Computed values

Q: What does rev-vdW-DF2 give for Rh₃In₂S₂ shandite?
A: The formation energy is -0.57 eV atom⁻¹.

Task: estimate the r2SCAN+rVV10 result for orthorhombic Mg₃In₂AlP₃Se₂S (Pmn2₁, no. 31).
Answer: atomic volume 24.3 A^3/atom

Task: estimate the r²SCAN result for monoclinic LaAsO (P2₁/m, no. 11).
Answer: formation energy -2.51 eV atom⁻¹

Task: estimate the r²SCAN result for orthorhombic Nb₁₂ZnGa₃ (Pmmm, no. 47).
Answer: avg. Bader vol. (Nb) 17.1 Å³, avg. Bader vol. (Zn) 16.0 Å³ and avg. Bader vol. (Ga) 17.6 Å³